Simulation summary

Q: What does r2SCAN give for Mg4Ir2AlSi (P-6m2)?
A: The average atomic basin volume of magnesium from Bader analysis is 6.3 Å3, the average atomic basin volume of iridium from Bader analysis is 42.0 Å3, the average atomic basin volume of aluminum from Bader analysis is 9.0 Å3 and the average atomic basin volume of silicon from Bader analysis is 18.3 Å3.

Task: estimate the r2SCAN+rVV10 result for Fr3PaSe8 (I-42m).
Answer: average atomic basin volume of francium from Bader analysis 43.7 Å3, average atomic basin volume of protactinium from Bader analysis 19.4 Å3 and average atomic basin volume of selenium from Bader analysis 36.4 Å3

Q: What does r2SCAN give for Mo3Re2C (P4132)?
A: The average atomic basin volume of molybdenum from Bader analysis is 13.0 Å3, the average atomic basin volume of rhenium from Bader analysis is 16.9 Å3 and the average atomic basin volume of carbon from Bader analysis is 9.4 Å3.

Task: estimate the r2SCAN result for the Ba-Pt-Ag compound Ba₈Pt₃Ag₂ (C2/m).
Answer: average atomic basin volume of barium from Bader analysis 40.4 Å3, average atomic basin volume of platinum from Bader analysis 45.1 Å3 and average atomic basin volume of silver from Bader analysis 53.1 Å3

Task: estimate the r2SCAN+U result for CsCe₂Br₆ (cesium cerium bromide) (P-31m).
Answer: average atomic basin volume of cesium from Bader analysis 41.5 Å3, average atomic basin volume of cerium from Bader analysis 23.2 Å3 and average atomic basin volume of bromine from Bader analysis 45.4 Å3

Task: estimate the r2SCAN+rVV10 result for SrTcO₄I (C2/m).
Answer: average atomic basin volume of strontium from Bader analysis 19.3 Å3, average atomic basin volume of technetium from Bader analysis 11.1 Å3, average atomic basin volume of oxygen from Bader analysis 18.8 Å3 and average atomic basin volume of iodine from Bader analysis 55.2 Å3

Q: What does r2SCAN+U give for magnesium manganite (Cc)?
A: The average atomic basin volume of magnesium from Bader analysis is 4.9 Å3, the average atomic basin volume of manganese from Bader analysis is 8.6 Å3 and the average atomic basin volume of oxygen from Bader analysis is 13.3 Å3.

Task: estimate the r2SCAN result for Li3SrMnN3 (R-3).
Answer: average atomic basin volume of lithium from Bader analysis 3.1 Å3, average atomic basin volume of strontium from Bader analysis 16.9 Å3, average atomic basin volume of manganese from Bader analysis 10.8 Å3 and average atomic basin volume of nitrogen from Bader analysis 18.6 Å3

Task: estimate the r2SCAN result for the Hf-Rh-Ir-Pt compound HfRhIrPt (Pmmm).
Answer: average atomic basin volume of hafnium from Bader analysis 11.2 Å3, average atomic basin volume of rhodium from Bader analysis 15.2 Å3, average atomic basin volume of iridium from Bader analysis 17.6 Å3 and average atomic basin volume of platinum from Bader analysis 17.6 Å3

Task: estimate the r2SCAN result for MgPdF4 (Cmmm).
Answer: average atomic basin volume of magnesium from Bader analysis 4.6 Å3, average atomic basin volume of palladium from Bader analysis 14.5 Å3 and average atomic basin volume of fluorine from Bader analysis 14.0 Å3

Task: estimate the r2SCAN result for AuBe5-type UNi₅.
Answer: average atomic basin volume of uranium from Bader analysis 17.5 Å3 and average atomic basin volume of nickel from Bader analysis 11.6 Å3

Q: What does r2SCAN give for Er₂Ni₁₂P₇ (erbium nickel phosphide) (P-6)?
A: The average atomic basin volume of erbium from Bader analysis is 13.7 Å3, the average atomic basin volume of nickel from Bader analysis is 10.5 Å3 and the average atomic basin volume of phosphorus from Bader analysis is 14.3 Å3.

Task: estimate the r2SCAN+rVV10 result for C₁₃H₁₁NO₅S (P-1).
Answer: average atomic basin volume of carbon from Bader analysis 8.9 Å3, average atomic basin volume of hydrogen from Bader analysis 6.0 Å3, average atomic basin volume of oxygen from Bader analysis 17.6 Å3, average atomic basin volume of nitrogen from Bader analysis 9.5 Å3 and average atomic basin volume of sulfur from Bader analysis 24.9 Å3

Q: What does r2SCAN+rVV10 give for Tl₆ICl₅ (C2/m)?
A: The average atomic basin volume of thallium from Bader analysis is 31.9 Å3, the average atomic basin volume of iodine from Bader analysis is 47.4 Å3 and the average atomic basin volume of chlorine from Bader analysis is 32.0 Å3.

Task: estimate the r2SCAN+U result for Rb3Zn2CoF9 (P-3m1).
Answer: average atomic basin volume of rubidium from Bader analysis 21.5 Å3, average atomic basin volume of zinc from Bader analysis 8.6 Å3, average atomic basin volume of cobalt from Bader analysis 9.1 Å3 and average atomic basin volume of fluorine from Bader analysis 13.1 Å3

Task: estimate the r2SCAN+U result for Fr₂MnF₆ (francium manganese fluoride) (Fm-3m).
Answer: average atomic basin volume of francium from Bader analysis 39.5 Å3, average atomic basin volume of manganese from Bader analysis 6.2 Å3 and average atomic basin volume of fluorine from Bader analysis 15.6 Å3

Q: What does r2SCAN give for the Ba-Ag-Au compound Ba₃Ag₄Au₂ (C2/m)?
A: The average atomic basin volume of barium from Bader analysis is 28.0 Å3, the average atomic basin volume of silver from Bader analysis is 28.4 Å3 and the average atomic basin volume of gold from Bader analysis is 32.6 Å3.

Task: estimate the r2SCAN result for the Mn-Co compound Mn₄Co₃ (R-3).
Answer: average atomic basin volume of manganese from Bader analysis 11.2 Å3 and average atomic basin volume of cobalt from Bader analysis 12.8 Å3

Task: estimate the r2SCAN+U result for Li₆CoOF₆ (C2/m).
Answer: average atomic basin volume of lithium from Bader analysis 2.8 Å3, average atomic basin volume of cobalt from Bader analysis 8.8 Å3, average atomic basin volume of oxygen from Bader analysis 12.0 Å3 and average atomic basin volume of fluorine from Bader analysis 13.3 Å3

Task: estimate the r2SCAN result for the Pd-Pt-Zn compound Pd₅Pt₆Zn (Immm).
Answer: average atomic basin volume of palladium from Bader analysis 14.0 Å3, average atomic basin volume of platinum from Bader analysis 16.5 Å3 and average atomic basin volume of zinc from Bader analysis 10.0 Å3

Task: estimate the r2SCAN+rVV10 result for C₄H₈Cl₄O₂Te (Cmcm).
Answer: average atomic basin volume of carbon from Bader analysis 7.6 Å3, average atomic basin volume of hydrogen from Bader analysis 6.0 Å3, average atomic basin volume of oxygen from Bader analysis 12.9 Å3, average atomic basin volume of tellurium from Bader analysis 18.3 Å3 and average atomic basin volume of chlorine from Bader analysis 30.9 Å3

Q: What does r2SCAN give for the Pd-Au-Sn compound Pd₆Au₅Sn (Immm)?
A: The average atomic basin volume of palladium from Bader analysis is 15.5 Å3, the average atomic basin volume of gold from Bader analysis is 17.8 Å3 and the average atomic basin volume of tin from Bader analysis is 15.0 Å3.

Task: estimate the r2SCAN result for the Cr-Co-Ni compound Cr₂Co₃Ni₃ (Pmmm).
Answer: average atomic basin volume of chromium from Bader analysis 9.8 Å3, average atomic basin volume of cobalt from Bader analysis 11.4 Å3 and average atomic basin volume of nickel from Bader analysis 11.6 Å3

Q: What does r2SCAN+rVV10 give for Na2U2HfSe6 (C2/m)?
A: The average atomic basin volume of sodium from Bader analysis is 9.5 Å3, the average atomic basin volume of uranium from Bader analysis is 22.1 Å3, the average atomic basin volume of hafnium from Bader analysis is 13.8 Å3 and the average atomic basin volume of selenium from Bader analysis is 36.6 Å3.

Q: What does r2SCAN give for the Pr-Cu-Sn compound PrCu₂Sn₂ (P4/nmm)?
A: The average atomic basin volume of praseodymium from Bader analysis is 22.4 Å3, the average atomic basin volume of copper from Bader analysis is 16.8 Å3 and the average atomic basin volume of tin from Bader analysis is 24.7 Å3.

Task: estimate the r2SCAN result for LuAlO3 (I4/mcm).
Answer: average atomic basin volume of lutetium from Bader analysis 11.7 Å3, average atomic basin volume of aluminum from Bader analysis 3.0 Å3 and average atomic basin volume of oxygen from Bader analysis 11.5 Å3

Task: estimate the r2SCAN result for AcZn₂VN₄ (actinium zinc vanadium nitride) (I-42m).
Answer: average atomic basin volume of zinc from Bader analysis 11.1 Å3, average atomic basin volume of actinium from Bader analysis 20.6 Å3, average atomic basin volume of vanadium from Bader analysis 7.8 Å3 and average atomic basin volume of nitrogen from Bader analysis 13.8 Å3

Q: What does r2SCAN give for Au2Sn2Bi (P4/mbm)?
A: The average atomic basin volume of gold from Bader analysis is 23.8 Å3, the average atomic basin volume of tin from Bader analysis is 22.0 Å3 and the average atomic basin volume of bismuth from Bader analysis is 27.6 Å3.

Q: What does r2SCAN give for Rb₂Rh₃S₄ (rubidium rhodium sulfide) (Fmmm)?
A: The average atomic basin volume of rubidium from Bader analysis is 27.4 Å3, the average atomic basin volume of rhodium from Bader analysis is 18.7 Å3 and the average atomic basin volume of sulfur from Bader analysis is 26.4 Å3.

Q: What does r2SCAN give for the Mo-Co-Ni compound Mo₂CoNi (Pmm2)?
A: The average atomic basin volume of molybdenum from Bader analysis is 13.9 Å3, the average atomic basin volume of cobalt from Bader analysis is 11.9 Å3 and the average atomic basin volume of nickel from Bader analysis is 11.9 Å3.

Task: estimate the r2SCAN result for ordered Hf₀.₂₅Zr₀.₇₅ (Imm2).
Answer: average atomic basin volume of hafnium from Bader analysis 26.4 Å3 and average atomic basin volume of zirconium from Bader analysis 22.1 Å3

Q: What does r2SCAN give for Hf₅Ge₃P (P6₃/mcm)?
A: The average atomic basin volume of hafnium from Bader analysis is 14.9 Å3, the average atomic basin volume of germanium from Bader analysis is 23.0 Å3 and the average atomic basin volume of phosphorus from Bader analysis is 18.6 Å3.